Simulation summary

* Si2ON2 (space group Cmc21): diffusion Monte Carlo on cohesion (with LDA's fixed nodes, against r²SCAN+rVV10) DMC correction to the cohesive energy -0.06 eV per atom
* Al2 As2 O7 Sr1 (space group R-3): diffusion Monte Carlo on cohesion (with LDA's fixed nodes, against r²SCAN) DMC correction to the cohesive energy 0.00 eV per atom
* zincblende BeS: diffusion Monte Carlo on cohesion (with LDA's fixed nodes, against r²SCAN) DMC correction to the cohesive energy -0.20 eV per atom
* Ca5 H1 P3 (space group P63/mcm): diffusion Monte Carlo on cohesion (with LDA's fixed nodes, against r²SCAN+rVV10) DMC correction to the cohesive energy -0.39 eV per atom